fcc cobalt(100) on a barium magnesium tungstate (100) substrate / r2SCAN+rVV10 with HSE06 band edges (remark: this method failed a lab check: a barrier's change between two metals on one substrate) / electron barrier height 1.02 eV / hole barrier height 3.27 eV